First-principles data

Calculations on tetragonal Cr-Rh-Pt-Pd compound CrRhPtPd (P4mm, #99) with r²SCAN+rVV10 (remark: doubtful: it includes the strain energy of another functional's geometry) yield an E_f of -0.21 eV atom⁻¹.
With r²SCAN+rVV10, we obtain for AgGaSn2Bi4 (R3m) an E_f of 0.08 eV atom⁻¹.
With DFT-r2SCAN, we obtain for rhombohedral Zr8C3ON3 (R-3m, #166) an E_f of -1.56 eV atom⁻¹.
With DFT-r2SCAN, we obtain for monoclinic Sc6P2OS3 (C2/m, #12) an E_f of -2.10 eV atom⁻¹.
With DFT-HSE06, we obtain for WAgPtNi (I-4m2) an E_f of 0.34 eV atom⁻¹.
With MACE-MPA-0 (machine-learned potential), we obtain for TaTiCo2Pt2Al2 (P2/m) (2 + 2 superlattice) an E_f of -0.58 eV atom⁻¹.
With DFT-HSE06, we obtain for monoclinic HfB4O8 (C2/c, #15) an E_f of -2.71 eV atom⁻¹.
With HSE06+D3(BJ), we obtain for monoclinic Pt3VS2Se6 (Pm, #6) (remark: doubtful: it includes the strain energy of another functional's geometry) an E_f of -0.50 eV atom⁻¹.
Calculations on β-NaFeO2-type ZnGeN2 with revPBE yield an E_f of -0.04 eV atom⁻¹.
With DFT (LDA), we obtain for BaSr2Sc2O6 (I4/mmm) (remark: doubtful: it includes the strain energy of another functional's geometry) an E_f of -3.45 eV atom⁻¹.
Calculations on tetragonal Co-Ni-Ga compound CoNiGa2 (P4/mmm, #123) with DFT-r2SCAN yield an E_f of -0.28 eV atom⁻¹.
With DFT-r2SCAN, we obtain for NdAg2Ge2 (I4/mmm) an E_f of -0.47 eV atom⁻¹.
Calculations on Pt2Zn5Au (I4/mmm) with WC (remark: doubtful: it includes the strain energy of another functional's geometry) yield an E_f of -0.37 eV atom⁻¹.
Calculations on monoclinic C2MgN2Se2 (P21/c, #14) with rVV10 yield an E_f of -0.10 eV atom⁻¹.
With DFT-r2SCAN, we obtain for La2Ag5Al5 (Pmmm) an E_f of -0.39 eV atom⁻¹.
Calculations on Zn2LaPtGa (I4mm) with mBEEF (remark: doubtful: it includes the strain energy of another functional's geometry) yield an E_f of -0.74 eV atom⁻¹.